Calculated properties

r²SCAN+rVV10 predicts that Na$_2$Sm$_2$PaS$_6$ (No. 12) has a local magnetic moment on Pa excluding 4f moments of 0.89 Bohr magnetons.